DFT results

According to rVV10, monoclinic HfWSe4 (space group P2/m) (ε_biax = +2.25% in the (001) plane) has an electronic DOS in a window of about ±0.2 eV centered on the Fermi energy of 0.629 states/eV per atom, a strain energy of 8.926 meV per atom and a mean in-plane stress σ∥ (positive = tensile) of 2.626 GPa.

According to HSE06, triclinic C14H12CoN8 (space group P-1) has a calculated band-gap energy of 2.95 eV.

According to r²SCAN, BaNi4As3 (space group P4/mmm) has a ħω_p of 4.11 eV, a Fermi-surface rms average of vF of 4.31 ×10⁵ m/s, a ρ0λ product of 12.9 ×10⁻¹⁶ Ω m², a minimum plasma frequency of 1.64 eV, a max. plasma freq. of 4.89 eV and a figure of merit ρλ along the optimal transport axis of 9.12 ×10⁻¹⁶ Ω m².

At the r²SCAN level, orthorhombic Ba2AuZn3 (space group Fmmm) shows an elastic stiffness constant C11 of 43.6 GPa, an elastic stiffness constant C12 of 26.0 GPa, an elastic stiffness constant C13 of 27.1 GPa, an elastic stiffness constant C22 of 61.1 GPa, an elastic stiffness constant C23 of 37.0 GPa and an elastic stiffness constant C33 of 61.5 GPa.

According to mBEEF, tetragonal Cd5ZnO6 (space group P-4m2) has an atomic volume of 19.4 A^3/atom.

At the r2SCAN+rVV10 level, InSiTe3 (space group P-31m) shows a hole effective mass in the ab plane of 0.36 mₑ and a hole effective mass along the c axis of 0.97 mₑ.

According to r²SCAN, cubic ScPdGa3 (space group Pm-3m) has a DOS at EF of 0.41 per eV per atom.

At the r²SCAN level, monoclinic Zr2TiPdSi4 (space group Pm) shows an E_form of -0.66 eV/atom.

According to r²SCAN, monoclinic Ba4Re2O9(BO3) (space group Cm) has an electron effective mass of 2.80 mₑ.

According to r2SCAN+SOC, holes in the valence band of tetragonal Cd2GeSiP4 (space group I-4) has a Seebeck coefficient at 900 K and a carrier concentration of 1e+18 cm⁻³ of 709 uV/K, a Seebeck coefficient at 900 K and a carrier concentration of 1e+19 cm⁻³ of 512 uV/K, a Seebeck coefficient at 900 K and a carrier concentration of 1e+20 cm⁻³ of 321 uV/K and a Seebeck coefficient at 900 K and a carrier concentration of 1e+21 cm⁻³ of 155 uV/K.

According to r2SCAN+SOC, cubic ScFe5 (space group F-43m) has a spin magnetization of 1.68 T.

According to r²SCAN, orthorhombic SrAg5Zn7 (space group Imm2) has a width of the hyperbolic region of 0.00 eV and an average interband contribution to Im(ε) in the 800–2500 nm range of 44.

According to HSE06, MoCu2Au2 (space group P-3m1) has an atomic volume of 15.2 A^3/atom.

According to r²SCAN, tetragonal Ti2VIr (space group P42/mmc) has an E_form of -0.59 eV/atom.

According to r²SCAN, delafossite copper gallium oxide (space group R-3m) (300 K) has a phonon frequency below which 50% of the heat is carried of 67 cm-1 and a phonon frequency below which 90% of the heat is carried of 213 cm-1.

According to r²SCAN, orthorhombic Y3Sc2Rh3 (space group Cmcm) has a worst-axis resistivity scaling figure of merit ρ0 × λ of 46.1 ×10⁻¹⁶ Ω m².

At the rigid-ion Morse (force field) level, alpha-PbO2-type germanium dioxide (+5.4% shear, axes [001] and [010]) shows a lowest optical-branch frequency at the BZ center (negative for an imaginary mode) of 166.9 cm-1.

According to r²SCAN, orthorhombic VIr (space group Cmcm) has an elastic stiffness constant C11 of 442 GPa, an elastic stiffness constant C12 of 226 GPa, an elastic stiffness constant C13 of 239 GPa, an elastic stiffness constant C22 of 437 GPa, an elastic stiffness constant C23 of 207 GPa and an elastic stiffness constant C33 of 430 GPa.

According to r²SCAN, tetragonal Mn2Fe (space group I4/mmm) has a R(450 nm) of 54 %, a R(550 nm) of 58 %, a R(633 nm) of 59 % and a R(650 nm) of 59 %.

At the r²SCAN level, orthorhombic Ca6AgSi2 (space group Immm) shows a worst-axis resistivity scaling figure of merit ρ0 × λ of 114 ×10⁻¹⁶ Ω m² and a transport spin polarization Pt of 10 %.

At the r2SCAN with HSE06 band edges level, a vanadium vacancy (Vac_V) in scheelite-type yttrium orthovanadate (space group I41/a) shows a double donor level (2+/+) above Ev of 1.62 eV, a double donor level (2+/+) below Ec of 2.78 eV, a donor level (+/0) above Ev of 2.18 eV and a donor ionization energy (+/0) of 2.22 eV.

According to r2SCAN+rVV10 with HSE06 band edges, orthorhombic Si2CN4(100) covered by hexagonal NiAs(10-10) (remark: this method failed a lab check: a barrier's change between two metals on one substrate) has an n-SBH of 3.37 eV and a p-SBH of 2.40 eV.

According to r²SCAN, tetragonal Hf4CoAu (space group P4/mmm) has a Hf 5d partial density of states at the Fermi level per eV per Hf atom of 0.63, a Co 3d partial density of states at the Fermi level per eV per Co atom of 0.50 and an Au 5d partial density of states at the Fermi level per eV per Au atom of 0.090.

At the r²SCAN level, ScVO4 (space group P2/c) (at 300 K) shows a cutoff frequency for 50% of the phonon heat transport in 100 nm grains of 146 cm-1 and a cutoff frequency for 90% of the phonon heat transport in 100 nm grains of 507 cm-1.